Computed values

- Ag1 Ca4 Pd1 (No. 124): DFT-r2SCAN Ca 3d contribution to N(E_F) in states per eV per Ca atom 0.50, Pd 4d contribution to N(E_F) in states per eV per Pd atom 0.13, Ag 4d contribution to N(E_F) in states per eV per Ag atom 0.024
- Ag1 Cl6 In1 Mn1 (No. 102): r2SCAN+U formation energy relative to the convex hull 30 meV/atom, calculated density 3.70 g/cm^3
- Sr3EuRhO6 (R-3c): DFT-r2SCAN pressure dependence ∂ν_i/∂P of the highest-frequency vibration 4.8 cm-1/GPa, −d ln ω_max/d ln V 0.97, minimum of −∂ln ω_i/∂ln V over modes with ω_i ≥ 50 cm-1 0.7, bulk modulus B 114 GPa
- Au2 Gd1 (No. 139): DFT-r2SCAN shear modulus G 33.5 GPa, Young's modulus of elasticity 90.6 GPa, Poisson's ratio 0.35, calculated density 14.2 g/cm^3, incompressibility K 99.9 GPa, universal anisotropy factor A_U 1.0
- Bi1 Te2 Tl1 (No. 166), F substituting for Te, growth conditions giving the lowest defect formation energy: r2SCAN+rVV10 with HSE06 band edges (remark: further charges may be stable) formation energy (charge +1, Fermi level at VBM) 0.51 eV, formation energy (charge -1, Fermi level at VBM) 1.69 eV, formation energy (charge -2, Fermi level at VBM) 2.67 eV, formation energy (charge -3, Fermi level at VBM) 2.81 eV
- Ag2 Mg1 Zn10 (No. 69): DFT-r2SCAN bare Drude plasma energy 6.31 eV, minimum Drude plasma frequency over polarization directions 5.62 eV, first (lowest) plasmon energy 10.72 eV, localized surface plasmon resonance quality factor −ε_1/ε_2 at 633 nm 1.1, solar absorptivity of the opaque material 20 %, VLT (10 nm film) 15 %
- Fm-3m Cu(110) on Im-3m W(110), fit 2: r2SCAN+rVV10 W_sep 4.27 J m⁻², smallest cross-interface atomic separation 2.52 Å, ΔΦ (Cu relative to W) -0.522 eV
- Cu3 La1 (No. 166): DFT-r2SCAN shortest Cu–Cu bond length 2.47 Å, minimum La–Cu interatomic distance 2.90 Å
- amorphous Hf–Sr–Al–Zr–O (21.7 at.% Hf, 10.8 at.% Sr, 2.6 at.% Al, 2.2 at.% Zr and 62.6 at.% O): r2SCAN+rVV10 (remark: a learned potential made the glass) mass density (ρ) 7.20 g/cm^3
- Al1 Li1 Mg2 S4 (No. 31): DFT-r2SCAN effective hole mass along the crystallographic c axis 1.3 m_e, hole eff. mass (b direction) 2.8 m_e, m_h* along a 3.5 m_e
- In2 O6 Ra3 (No. 139): r2SCAN shifted to the HSE06 gap long-wavelength limit of the optical refractive index n_∞ 2.03, electronic part of the relative permittivity (ε_el) 4.13, n at 589 nm 2.15, optical anisotropy Δn in the long-wavelength limit 0.051, birefringence at 589 nm 0.077, direct absorption onset at α = 1 μm⁻¹ 2.49 eV
- lithiowodginite (LiTa3O8), O vacancy, 8f site at (0.15, 0.05, 0.06), most favorable growth conditions for the defect: r2SCAN with HSE06 band edges (remark: further charges may be stable) formation energy (E_F = E_g/2) -0.89 eV
- alpha-GaTe, Ga vacancy, 4i site at (0.26, 0, 0.7): r2SCAN+rVV10 with HSE06 band edges 300 K emission peak width (FWHM) for capture of a VBM hole by the -2 charge state 0.25 eV
- MgIn2O4 (Imma): DFT-r2SCAN conduction-band Fröhlich electron–phonon coupling constant 1.09, stabilisation energy of the electron polaron 75 meV, electron-polaron mass m_pol 0.30 m_e, Fröhlich electron-phonon coupling parameter for holes 3.51, hole polaron stabilization energy 249 meV
- Bi4 Li1 Nb3 O14 (No. 15): r2SCAN+rVV10 maximum acousto-optic figure of merit M_2 for longitudinal waves 14.87 10⁻¹⁵ s³/kg, max. Brillouin FOM (n⁷p²/ρv) 887 10⁻⁹ m² s/kg, pressure coefficient of the mean refractive index 10.69 10⁻³ per GPa, largest stress-optical coefficient 10.78 per TPa
- Ca2LaTaO6 (R-3): DFT-HSE06 calculated density 5.709 g/cm^3, average nearest-neighbour interatomic distance 2.103 Å, cell parameter a 5.915 Å, unit-cell parameter c 14.29 Å, average distance from the Ca site to its 3 nearest neighbors 2.318 Å